Calculated properties

| Formula | Symmetry | Theory | Result |
|---|---|---|---|
| intermetallic CoNi4Pd | P4/mmm, no. 123 | EAM (force field) | unit cell volume (6 atoms) 70.13 Å³ |
| Pt2Mo-type VNi2 | Immm | r2SCAN+rVV10 | unit cell volume 66.00 Å³; number of atoms in the cell 6; volume per atom 11.00 Å³ |
| zirconium oxide | Pbcn, no. 60 | r²SCAN | volume of the conventional unit cell (Z = 4) 149.3 Å³; volume per atom 12.44 Å³ |
| Mg3MoN4 (magnesium molybdenum nitride) | Pmn21, no. 31 | HSE06 | cell volume V (16 atoms) 203.5 Å³ |
| CuGeO2 | Cm, no. 8 | rev-vdW-DF2 | unit-cell volume (16 atoms) 187.6 Å³ |
| V4GaGe (vanadium gallium germanide) | P4/mmm, no. 123 | GGA-PBEsol | volume of the conventional unit cell 80.06 Å³; number of atoms in the cell 6 |
| NiAgIn4 | I422 | SevenNet-0 (machine-learned potential) | unit cell volume (Z = 2) 254.5 Å³; volume per atom 21.21 Å³ |
| ordered HgS0.5Te0.5 | P3m1, no. 156 | Stillinger-Weber (force field) | cell volume V (4 atoms) 116.1 Å³ |
| Rb4CuZn3F12 (rubidium copper zinc fluoride) | I4/mmm, no. 139 | r²SCAN | cell volume 555.2 Å³; number of formula units Z 2 |
| Ta3Te5Se | Cm, no. 8 | HSE06+D3(BJ) | cell volume V 421.7 Å³; number of formula units Z 2 |
| ZnGa2SiAs2P2 | Fmm2, no. 42 | HSE06 | conventional cell volume (Z = 4) 671.3 Å³ |
| TaSiC2 | Pmm2 | rev-vdW-DF2 | volume of the unit cell (Z = 1) 46.45 Å³; volume per atom 11.61 Å³ |